Calculated properties

With HSE06, we obtain for O8 Sb1 Sc1 V2 (P2) a mean distance from the Sc site to its 4 nearest neighbours of 1.994 Å.